Simulation summary

Pb4SeS2Te (space group Pmmm, no. 47) by PET-MAD-S 1.6 (machine-learned potential) -> conventional cell volume 237.1 Å³, number of atoms in the cell 8
L11 CuNi by LDA -> cell volume (hexagonal axes, 6 atoms) 62.24 Å³, volume per atom 10.37 Å³
AlAg (space group C2/m) by PBE -> unit cell volume (8 atoms) 135.7 Å³, volume per atom 16.96 Å³
γ-FeO(OH) (space group Cmc21) by r2SCAN+rVV10 -> unit cell volume (Z = 4) 145.6 Å³, volume per atom 9.100 Å³
TiSiO4 (space group P-421m) by PBEsol -> cell volume 108.6 Å³, number of formula units Z 2
AgCrSeTe (space group R3m, no. 160) by PET-OMat-S (machine-learned potential) -> conventional cell volume (hexagonal axes) 285.7 Å³, number of formula units Z 3
MgHg2SSe2 (space group P3m1, no. 156) by PBEsol -> unit cell volume 128.1 Å³, number of atoms in the cell 6
Cs2PoCl6 (space group Fm-3m) by r2SCAN -> unit cell volume 1210 Å³, number of atoms in the cell 36
Ba2ScPaO6 (space group R-3) by r2SCAN+rVV10 -> unit-cell volume (hexagonal axes, 30 atoms) 463.2 Å³
Ba3Al6Si2O16 (space group C2, no. 5) by PBEsol -> unit cell volume (Z = 2) 804.6 Å³
Ca4Bi2O (space group I4/mmm) by PET-OMAD-S (machine-learned potential) -> unit cell volume (14 atoms) 359.9 Å³, volume per atom 25.71 Å³
Ta3WMn2 (space group P4/mmm) by MACE-MPA-0 (machine-learned potential) -> volume of the conventional unit cell (6 atoms) 92.33 Å³
RbBa7Hf8N16 (space group Amm2, no. 38) by r2SCAN -> unit cell volume (Z = 2) 1151 Å³
InAl2As2Sb (space group Cm, no. 8) by PBEsol -> volume of the conventional unit cell (Z = 4) 636.2 Å³, volume per atom 26.51 Å³
rock-salt strontium telluride (space group Fm-3m, no. 225) by PBE -> conventional cell volume 302.4 Å³, number of formula units Z 4
In2GaP3 (space group P-4m2, no. 115) by vdW-DF3-opt2 -> cell volume V 288.2 Å³, number of atoms in the cell 12